Computed values

Pd2Ga in Pnma
functional: r²SCAN0
volume of the conventional unit cell: 173.2 Å³
number of atoms in the cell: 12

ThSi2-type yttrium disilicide in I41/amd
functional: PBEsol
volume of the conventional unit cell (12 atoms): 224.5 Å³